r2SCAN predicts that Ti3CN2 (Immm) has a cell volume per atom of 9.7 A^3/atom. r2SCAN predicts that aluminum tantalate (Pnc2, no. 30) (absolute temperature 300 K) has a lattice thermal conductivity along the a axis within a single 100 nm grain of 5.7 W/mK, a κL along b in a single 100 nm grain of 5.2 W/mK and a lattice contribution to the thermal conductivity along c within one grain of size 100 nm of 4.2 W/mK.